Calculated properties

Compound	Space group	System	Functional	Remark	Result
ZnAl2Se4	I4122	-	r2SCAN	-	r2SCAN electronic dielectric constant 4.74
Cu$_3$Hf	Pm$\bar{3}$m, #221	keeping the VCu$_3$ lattice	SevenNet-0 (machine-learned potential)	-	softest optical mode frequency at q = 0 (negative if unstable) 154.3 cm-1
CrPPd$_5$	P4/mmm, #123	V$_{P}^{0}$ center, 28 atoms/cell	PBEsol	-	electronic DOS in a window of about ±0.4 eV centered on the Fermi energy 0.846 states/eV per atom; spin polarisation near the Fermi level 54.98 %; net spin magnetic moment per cell 11.58 μB; max. atomic spin moment m$_s$ 2.911 μB
BiIn$_2$O$_6$Sr	R3, #146	-	HSE06	-	max. abs. magnetic moment per O atom (within atomic spheres) 0.19 μB; max. abs. magnetic moment per Bi atom (within atomic spheres) 0.11 μB
Cl$_6$NaScSn	P$\bar{3}$1c, #163	-	HSE06	-	computed minimum direct energy gap 3.78 eV; computed band gap including spin-orbit coupling 3.51 eV; computed lowest direct energy gap with spin–orbit effects 3.70 eV
BaSrRhGe	R3m	(11-20) surface, 4.3 Å film	HSEsol+SOC	doubtful	electronic DOS in a window of about ±0.2 eV centered on the Fermi energy 0.723 states/eV per atom
K8OI3Cl3	R-3m	-	r2SCAN+rVV10	-	main component V$_{zz}$ of the EFG tensor at O -0.105 ×10²¹ V/m²; (V$_{xx}$ − V$_{yy}$)/V$_{zz}$ at the O site 0.00; unsigned quadrupole coupling constant (QCC) of O 0.065 MHz; maximum oxygen nuclear quadrupole resonance (NQR) frequency 0.020 MHz; main component V$_{zz}$ of the EFG tensor at I 6.53 ×10²¹ V/m²; (V$_{xx}$ − V$_{yy}$)/V$_{zz}$ at the I site 0.92
alpha-CoO$_6$V$_2$	C2/m, #12	T = 600 K	r2SCAN+U	-	median group velocity v$_g$ of the heat carriers in the most thermally resistive direction 1.9 km/s; median lifetime of the phonons responsible for heat conduction along the hardest heat-flow direction 0.57 ps
NiC4O4·4H2O	C2/c	-	r2SCAN+U+rVV10	-	convex hull distance ΔE$_{hull}$ 147 meV/atom; mass per unit volume 2.15 g/cm^3
CHf$_2$Se MAX phase	-	-	LDA	-	electronic DOS in a window of about ±0.2 eV centered on the Fermi energy 0.173 states/eV per atom
Ru3GaGe2	P6/mmm	-	PBEsol+DMFT	-	largest local d moment surviving at long times in the paramagnet 0.282 μB; largest unscreened (instantaneous) d-shell local moment 1.498 μB; quasiparticle mass renormalisation 1.330
Ti$_{0.619}$Sn$_{0.381}$O$_2$	P4$_2$/mnm, #136	random solid solution	r2SCAN	-	E$_{mix}$ 24.2 meV/atom; solid-solution interaction parameter W 0.308 eV per shared site; mass per unit volume 5.33 g/cm^3; volume in excess of the Vegard's law prediction 0.6 %
Sr2MnNbO6	Fm-3m	started as I4/mmm	r2SCAN	-	reflectance at 589 nm 8.745 %; extinction coefficient k at 589 nm 0.045; index of refraction at 193 nm 1.382; extinction coefficient k at 193 nm 1.052
Hf6WZn5	Cmmm	-	r2SCAN	-	average QTAIM charge of Hf 1.18 e; average QTAIM charge of W -1.78 e; average QTAIM charge of Zn -1.06 e
Nd2SiO4Se	Pbcm	-	r2SCAN shifted to the HSE06 gap	4f levels left out	direct absorption edge (α = 1 μm⁻¹) 3.74 eV; computed excess of the optical onset over the energy gap 0.11 eV; direct absorption edge (α = 10 μm⁻¹) 3.90 eV; direct optical absorption coefficient α at λ = 589 nm 0.00 per μm; ideal solar cell efficiency for a 0.5 μm thick absorber with direct absorption only 0.5 %
WPtCu	P-6m2	-	PET-OMAD-S (machine-learned potential)	-	B$_0$ 261 GPa